Simulation summary

formula, symmetry, method, remark, result
C2HgN2Se2, P21/c, DFT (LDA), -, mh* (harmonic average over directions) 1.162 m₀
Ta₄Nb₅, P3̄m1, DFT-r2SCAN, "metallic, and in good metals electrons carry most of the heat", "κe (Wiedemann–Franz, 300 K) 31 W/m·K; B/G 3.89; longitudinal speed of sound 4.56 km/s; vt 2.00 km/s; mean acoustic wave velocity 2.25 km/s; θD 256 K; lower limit of lattice thermal conductivity 0.69 W/m·K"
Rb4OsO4, I4/m, DFT-r2SCAN, -, average osmium spin moment with its induced spin polarisation included 2 μ_B
BaMgTe₂O₇, Ama2, DFT-r2SCAN, -, nearest-neighbour Te–O distance 1.85 Å; nearest-neighbour Mg–O distance 2.01 Å; nearest-neighbour Ba–O distance 2.80 Å